Computed values

[r²SCAN] RbPaPuO6 (No. 74): electron effective mass m* = 5.80 m0